{"formula": "Ca2OsH6", "sg": "Fm-3m", "xc": "r²SCAN", "remark": "without LO-TO splitting", "highest-frequency Γ mode without LO–TO splitting [cm-1]": 1972}